First-principles data

| formula | symmetry | method | remark | result |
|---|---|---|---|---|
| ordered Cd0.875Zn0.125Te | F-43m, cubic | r²SCAN + SOC | The undoped crystal's own electrons and holes change the coefficient by 10 μV/K or more up to 10¹⁸ per cm³ at 900 K, and the second set's often at heavier doping and lower temperature too. Those values hang on the gap, and on giving electrons and holes the same relaxation time. r2SCAN usually makes a gap too narrow. HSE06 gives these bands a gap of 1.32 eV | intrinsic carrier concentration at 600 K 9.5e+14 cm⁻³; intrinsic carrier concentration at 900 K 4.4e+16 cm⁻³ |
| Be2MgP2 | P-3m1, trigonal | r²SCAN + SOC | The undoped crystal's own electrons and holes change the coefficient by 10 μV/K or more up to 10¹⁸ per cm³ at 900 K, and the second set's often at heavier doping and lower temperature too. Those values hang on the gap, and on giving electrons and holes the same relaxation time. r2SCAN usually makes a gap too narrow. HSE06 gives these bands a gap of 1.26 eV | intrinsic carrier concentration at 600 K 1.6e+15 cm⁻³; intrinsic carrier concentration at 900 K 9.4e+16 cm⁻³ |
| Ca2CuP3Zn2 | P63/mmc, hexagonal | HSE06 + SOC | - | intrinsic carrier concentration at 600 K 1.5e+16 cm⁻³; intrinsic carrier concentration at 900 K 5.3e+17 cm⁻³ |
| wurtzstannite Cu2GeHgS4 | - | r²SCAN + SOC | The undoped crystal's own electrons and holes change the coefficient by 10 μV/K or more up to 10¹⁹ per cm³ at 600 K and up to 10²⁰ at 900 K, and the second set's often at heavier doping and lower temperature too. Those values, of which some even have their sign reversed, hang on the gap, and on giving electrons and holes the same relaxation time. r2SCAN usually makes a gap too narrow. HSE06 gives these bands a gap of 1.18 eV | intrinsic carrier concentration at 300 K 6.5e+15 cm⁻³; intrinsic carrier concentration at 600 K 6.8e+17 cm⁻³; intrinsic carrier concentration at 900 K 4.4e+18 cm⁻³ |
| BaMg5Si3 | Cmcm | r²SCAN + SOC | The undoped crystal's own electrons and holes change the coefficient by 10 μV/K or more up to 10¹⁹ per cm³ at 300 K, up to 10²⁰ at 600 K and up to 10²⁰ at 900 K, and the second set's often at heavier doping and lower temperature too. Those values, of which some even have their sign reversed, hang on the overlap, and on giving electrons and holes the same relaxation time. r2SCAN can close a real gap. HSE06 gives these bands a gap of 0.07 eV | intrinsic carrier concentration at 300 K 1.8e+19 cm⁻³; intrinsic carrier concentration at 600 K 4.9e+19 cm⁻³; intrinsic carrier concentration at 900 K 9.7e+19 cm⁻³ |
| Zn(NH3)2Se4 | P21 | r²SCAN + SOC | The undoped crystal's own electrons and holes change the coefficient by 10 μV/K or more up to 10¹⁸ per cm³ at 900 K, and the second set's often at heavier doping and lower temperature too. Those values hang on the gap, and on giving electrons and holes the same relaxation time. r2SCAN usually makes a gap too narrow. HSE06 gives these bands a gap of 1.80 eV | intrinsic carrier concentration at 600 K 1.2e+15 cm⁻³; intrinsic carrier concentration at 900 K 1.4e+17 cm⁻³ |
| AgIn3P2Se2 | P-4m2, tetragonal | HSE06 + SOC | - | intrinsic carrier concentration at 600 K 1.9e+15 cm⁻³; intrinsic carrier concentration at 900 K 8.2e+16 cm⁻³ |
| AgAs2LaZn | P3m1, trigonal | HSE06 + SOC | - | intrinsic carrier concentration at 600 K 3.5e+16 cm⁻³; intrinsic carrier concentration at 900 K 8.4e+17 cm⁻³ |
| beta-Si2Sr | I41/amd, tetragonal | r²SCAN + SOC | The undoped crystal's own electrons and holes change the coefficient by 10 μV/K or more up to 10²¹ per cm³ at 300 K, up to 10²¹ at 600 K and up to 10²¹ at 900 K, and the second set's often at heavier doping and lower temperature too. Those values, of which some even have their sign reversed, hang on the overlap, and on giving electrons and holes the same relaxation time. r2SCAN can close a real gap. HSE06 gives these bands no gap | intrinsic carrier concentration at 300 K 1.7e+21 cm⁻³; intrinsic carrier concentration at 600 K 1.8e+21 cm⁻³; intrinsic carrier concentration at 900 K 1.8e+21 cm⁻³ |
| Ba3Ge2Mg | Ibam, orthorhombic | r²SCAN + SOC | The undoped crystal's own electrons and holes change the coefficient by 10 μV/K or more up to 10¹⁹ per cm³ at 600 K and up to 10²⁰ at 900 K, and the second set's often at heavier doping and lower temperature too. Those values, of which some even have their sign reversed, hang on the gap, and on giving electrons and holes the same relaxation time. r2SCAN usually makes a gap too narrow. HSE06 gives these bands a gap of 0.46 eV | intrinsic carrier concentration at 300 K 5.4e+16 cm⁻³; intrinsic carrier concentration at 600 K 3.7e+18 cm⁻³; intrinsic carrier concentration at 900 K 2.3e+19 cm⁻³ |
| AgScSe2 | P-3m1, trigonal | HSE06 + SOC | - | intrinsic carrier concentration at 900 K 1.5e+16 cm⁻³ |
| DyAs | Fm-3m | DFT-HSE06 | - | intrinsic carrier concentration at 300 K 2.7e+20 cm⁻³; intrinsic carrier concentration at 600 K 2.8e+20 cm⁻³; intrinsic carrier concentration at 900 K 3.1e+20 cm⁻³ |
| Sb4Te3 | R-3m, rhombohedral | HSE06 + SOC | - | intrinsic carrier concentration at 300 K 1.1e+18 cm⁻³; intrinsic carrier concentration at 600 K 1.3e+19 cm⁻³; intrinsic carrier concentration at 900 K 4.3e+19 cm⁻³ |
| AgMgTe3Y | P21/m, monoclinic | r²SCAN + SOC | The undoped crystal's own electrons and holes change the coefficient by 10 μV/K or more up to 10¹⁸ per cm³ at 600 K and up to 10¹⁹ at 900 K, and the second set's often at heavier doping and lower temperature too. Those values, of which some even have their sign reversed, hang on the gap, and on giving electrons and holes the same relaxation time. r2SCAN usually makes a gap too narrow. HSE06 gives these bands a gap of 0.89 eV | intrinsic carrier concentration at 300 K 8.7e+13 cm⁻³; intrinsic carrier concentration at 600 K 1e+17 cm⁻³; intrinsic carrier concentration at 900 K 1.6e+18 cm⁻³ |